Computed values

r²SCAN+U predicts that copper tantalum molybdenum oxide (CuTa₈Mo₇O₃₂) [Fmmm] has a cell volume V (192 atoms) of 2281 Å³.
GFN1-xTB (tight binding) predicts that ordered AgCl₀.₅Br₀.₅ [Amm2] has a cell volume V (8 atoms) of 186.9 Å³.
PET-MAD-S 1.6 (machine-learned potential) gives HfTi2N3 [I4/mmm] a cell volume V (Z = 2) of 124.6 Å³.
GAM predicts that strontium nickel zinc germanide (SrNiZnGe₂) [F222] has a cell volume V (Z = 4) of 392.1 Å³.
r2SCAN meta-GGA predicts that intermetallic CaSn₈ [P6₃/mmc] has a cell volume V of 620.6 Å³, a number of formula units Z of 2 and a volume per atom of 34.48 Å³.
HSE06 hybrid DFT predicts that Zn₇HfPO₄N₅ [Cc] has a cell volume V (Z = 4) of 856.1 Å³ and a volume per atom of 11.89 Å³.
DFT (PBEsol) predicts that intermetallic ScGa [Cmcm] (remark: doubtful: two programs disagree under PBEsol) has a cell volume V of 155.1 Å³ and a number of atoms in the cell of 8.
PET-MAD-S 1.6 (machine-learned potential) gives Ru2AlP [Cmcm] a cell volume V of 215.0 Å³ and a number of formula units Z of 4.